Computed values

DyNaO₂ in R-3m by OFR2 (remark: other calculations of this phase find no net moment) → net magnetic moment 5.0 μB per formula unit